With r²SCAN with HSE06 band edges, we obtain for a nickel-on-vanadium substitution in BaV8O21 (P-1) (site 2i at 0.46 0.18 0.08) (remark: further charges may be stable) a unpaired electrons (charge +3) of 2, a unpaired electrons (charge +2) of 1 and a unpaired electrons (charge -2) of 3.
With r²SCAN with HSE06 band edges, we obtain for a manganese-on-zinc substitution in ordered ZnSe0.2S0.8 (I-4m2) (site 4e at 0 0 0.2) (remark: further charges may be stable) a unpaired electrons (charge 0) of 5.
Calculations on a hydrogen interstitial in chromatite (CaCrO4) with r²SCAN with HSE06 band edges yield a unpaired electrons (charge +1) of 0.00 and a unpaired electrons (charge 0) of 1.
With r²SCAN+rVV10 with HSE06 band edges, we obtain for a germanium vacancy in Ge4Se9 (Pca21) (site 4a at 0.17 0.81 0.92) (remark: further charges may be stable) a unpaired electrons (charge 0) of 0.00, a unpaired electrons (charge -1) of 1 and a unpaired electrons (charge -2) of 0.00.
Calculations on antisite beryllium on the silicon sublattice in BeSiAsP (Cc) with r²SCAN with HSE06 band edges (remark: further charges may be stable) yield a unpaired electrons (charge 0) of 0.00, a unpaired electrons (charge -1) of 1 and a unpaired electrons (charge -2) of 0.00.
With r²SCAN with HSE06 band edges, we obtain for S on Zn's site in ZnGa2S4 (P-42m) (remark: further charges may be stable) a unpaired electrons (charge +3) of 1, a unpaired electrons (charge +1) of 1, a unpaired electrons (charge 0) of 0.00 and a unpaired electrons (charge -2) of 0.00.
With r²SCAN with HSE06 band edges, we obtain for Sb on Sn's site in Ba2TiSnO6 (Fm-3m) a unpaired electrons (charge +1) of 0.00 and a unpaired electrons (charge 0) of 1.
Calculations on a titanium interstitial in CdTe with r²SCAN+rVV10 with HSE06 band edges (remark: further charges may be stable) yield a unpaired electrons (charge +3) of 1, a unpaired electrons (charge +2) of 2 and a unpaired electrons (charge +1) of 3.
With r²SCAN+rVV10 with HSE06 band edges, we obtain for a titanium vacancy in α-TiNI (Pmmn) (remark: further charges may be stable) a unpaired electrons (charge +2) of 0.00, a unpaired electrons (charge -2) of 0.00 and a unpaired electrons (charge -3) of 1.
Calculations on a nitrogen-on-tellurium substitution in BiGaTe (Cm) (site 2a at 0.25 0 0.68) with r²SCAN+rVV10 with HSE06 band edges yield a unpaired electrons (charge 0) of 1 and a unpaired electrons (charge -1) of 0.00.
With r²SCAN+rVV10 with HSE06 band edges, we obtain for Sb on Sn's site in MgGa2SnAs4 (I-42m) a unpaired electrons (charge +1) of 0.00 and a unpaired electrons (charge 0) of 1.
With r²SCAN with HSE06 band edges, we obtain for Cd on V's site in brannerite-type CdV2O6 (C2/m) a unpaired electrons (charge +1) of 0.00, a unpaired electrons (charge 0) of 1, a unpaired electrons (charge -1) of 0.00 and a unpaired electrons (charge -3) of 0.00.
With r²SCAN with HSE06 band edges, we obtain for a tantalum-on-titanium substitution in K2TiO3 (Cmcm) (remark: further charges may be stable) a unpaired electrons (charge +1) of 0.00 and a unpaired electrons (charge 0) of 1.
With r²SCAN with HSE06 band edges, we obtain for a nitrogen-on-oxygen substitution in BaWO4-II (site 4e at 0.22 0.73 0.55) a unpaired electrons (charge +3) of 0.00, a unpaired electrons (charge +2) of 1, a unpaired electrons (charge +1) of 0.00, a unpaired electrons (charge 0) of 1 and a unpaired electrons (charge -1) of 0.00.
Calculations on a nitrogen-on-sulfur substitution in 2H-GaS with r²SCAN+rVV10 with HSE06 band edges yield a unpaired electrons (charge 0) of 1 and a unpaired electrons (charge -1) of 0.00.
With r²SCAN with HSE06 band edges, we obtain for an yttrium-on-barium substitution in BaAlF5 (P21/c) (site 4e at 0.28 0.23 0.02) a unpaired electrons (charge +1) of 0.00, a unpaired electrons (charge 0) of 1 and a unpaired electrons (charge -1) of 0.00.